compound  space group  functional  remark  result
Fe6InGa3Al2  Cm  SevenNet-l3i5 (machine-learned potential)  doubtful: it relaxed to a cell whose proportions differ from the given one's by over 8%  conventional cell volume (24 atoms) 316.1 Å³; volume per atom 13.17 Å³
K3Ga7Ge3  P4/nmm  r2SCAN+rVV10  -  unit cell volume 576.2 Å³; number of formula units Z 2